First-principles data

[DFT (r2SCAN)] ZrPd₂Bi [P4/mmm]: 4d-projected local density of states at the Fermi level per eV per zirconium atom = 0.61, 4d-projected local density of states at the Fermi level per eV per palladium atom = 0.14, 6s-projected local density of states at the Fermi level per eV per bismuth atom = 0.029, 6p-projected local density of states at the Fermi level per eV per bismuth atom = 0.29
[DFT (r2SCAN)] MgGa₃Al₂ [Cmmm]: hyperbolic bandwidth = 0.00 eV, avg. Im ε_inter for λ from 800 to 2500 nm = 67
[r2SCAN with HSE06 band edges] GaAs(001) contacted by Tm (remark: this method failed a lab check: a barrier's change between two contacts on one III–V crystal; this method failed a lab check: a barrier's change between two nitrides or other such compounds on Si or Ge; 4f levels left out): electron injection barrier = 0.06 eV, hole injection barrier = 1.17 eV [expt.: Tm on GaAs: Schottky barrier for electrons 0.72 eV (film, 1e+16 carriers per cm³, MOCVD-grown GaAs, metal deposited in UHV, I-V)]
[r2SCAN with HSE06 band edges] HgBeSe₂ [I4̄2d], vacancy on the Be sublattice (V_Be), in the growth that favours it most: defect formation energy of the +4 charge state for E_F at the valence band edge = 1.00 eV, defect formation energy of the +3 charge state for E_F at the valence band edge = 0.88 eV, defect formation energy of the +2 charge state for E_F at the valence band edge = 0.67 eV, defect formation energy of the +1 charge state for E_F at the valence band edge = 1.30 eV, defect formation energy of the 0 charge state for E_F at the valence band edge = 1.44 eV, defect formation energy of the -1 charge state for E_F at the valence band edge = 2.28 eV
[r2SCAN+rVV10] monoclinic Nb₆C₅(110)/tetragonal TmOI(001) (remark: this method failed a lab check: work of separation): work of separation W_sep = 0.62 J/m2
[MACE-MPA-0+D3(BJ) (machine-learned potential)] HfZr₃S₈ [P2/m], sheet, 1 layer: E_f = -1.6 eV per atom
[DFT (r2SCAN)] Ba₂MgSeO₆ [Fm3̄m]: C11 = 197 GPa, C12 = 97.2 GPa, C44 = 110 GPa
[r2SCAN+rVV10] Cs₂AgHCl₆ [P4₂/mnm]: energy above the ground-state hull = 32 meV per atom, atomization energy per atom = 2.81 eV per atom, density ρ = 3.52 g/cm3